- Mg2TiO4 (space group P-3m1): CAM-B3LYP unit cell volume 158.0 Å³, number of atoms in the cell 14
- K2CuFeC6N6 (space group C2/m): DFT-r2SCAN volume of the conventional unit cell 499.8 Å³, number of atoms in the cell 32
- Bi4Ga3InBa4 (space group P3m1): DFT-r2SCAN volume of the conventional unit cell 420.1 Å³, number of formula units Z 1
- MgZn3SeTe3 (space group P3m1): DFT-PBEsol conventional cell volume 222.2 Å³, number of formula units Z 1
- B2 ruthenium monoaluminide (space group Pm-3m): OFR2 volume of the unit cell 26.37 Å³, number of formula units Z 1, volume per atom 13.18 Å³
- FePd2Co (space group P4/mmm): EAM (force field) unit cell volume (4 atoms) 53.04 Å³
- Ir3O5 (space group Pmn21): DFT-r2SCAN cell volume V (16 atoms) 181.3 Å³
- FeRb2Br4 (space group P-1): r2SCAN+U+rVV10 cell volume V 484.4 Å³, number of atoms in the cell 14
- CaBeF4 (space group Fmm2): DFT-PBE unit cell volume 892.1 Å³, number of atoms in the cell 72
- Al3LiY3Ge2 (space group P-62m): DFT-PBEsol unit cell volume (9 atoms) 175.6 Å³
- SnFeRh2 (space group I4/mmm): PET-OMat (a learned potential that was trained on PBE), at its own relaxed structure and not DFT's unit cell volume (Z = 2) 122.0 Å³
- Ga3AlIn2Sc2N8 (space group C2/m): PET-MAD-S 1.6 (machine-learned potential) unit-cell volume 335.0 Å³, number of atoms in the cell 32
- Al3N2P (space group Cmc2_1): DFT-HSE06 unit-cell volume (24 atoms) 310.4 Å³
- Pb2Y (space group I4_1/amd): DFT (LDA) conventional cell volume (Z = 4) 343.0 Å³
- BaO2 (space group Immm): DFT-HSE06 volume of the conventional unit cell 109.7 Å³, number of atoms in the cell 6
- AuSbTe (space group C2/c): DFT-PBEsol (remark: doubtful: two programs disagree under PBEsol) unit cell volume 619.9 Å³, number of formula units Z 8
- Sn2GeSiO8 (space group C2/m): SevenNet-l3i5 (machine-learned potential) unit cell volume 255.4 Å³, number of formula units Z 2
- Ta4Pt5Pd (space group P4/mmm): DFT-PBEsol conventional cell volume (Z = 1) 156.9 Å³
- TlAuO2 (space group P4mm): DFT (LDA) unit cell volume 57.40 Å³, number of atoms in the cell 4
- Zn2MgSSe2 (space group I-4m2): PBE+D4 unit cell volume 274.7 Å³, number of formula units Z 2
- Al6CuRh (space group Fm-3m): SCAN conventional cell volume (Z = 4) 458.9 Å³, volume per atom 14.34 Å³
- K3Sb2Cl9 (space group P321): DFT-r2SCAN conventional cell volume 451.7 Å³, number of atoms in the cell 14
- potassium trichloride (space group Pbcn): r2SCAN+rVV10 cell volume V 455.5 Å³, number of atoms in the cell 16
- RuWTi2N4 (space group P-6m2): DFT-PBEsol unit cell volume (Z = 1) 77.68 Å³
- Ga2Al2BSb5 (space group R3m): PET-OMAD-S (machine-learned potential) cell volume V (hexagonal axes) 795.8 Å³, number of formula units Z 3
- PbZnCu2S2Se2 (space group Fmm2): PET-MAD-S 1.6 (machine-learned potential) cell volume 713.1 Å³, number of atoms in the cell 32
- GeSc2Se2Te2 (space group I-4m2): PET-OMat-S (machine-learned potential) unit cell volume 376.6 Å³, number of atoms in the cell 14
- FeAsTe (space group P2_1/c): r2SCAN+rVV10 cell volume 213.5 Å³, number of formula units Z 4, volume per atom 17.79 Å³
- tetragonal perovskite barium metatitanate: r2SCAN+D3(BJ)-ATM volume of the unit cell (Z = 1) 64.25 Å³
- TiNbSiC (space group P63mc): SG4 conventional cell volume (8 atoms) 104.2 Å³
- SbSiTe4 (space group P-3): r2SCAN+rVV10 volume of the conventional unit cell 1218 Å³, number of formula units Z 6
- Pb6S5 (space group C2/m): r2SCAN+rVV10 cell volume V 600.8 Å³, number of formula units Z 2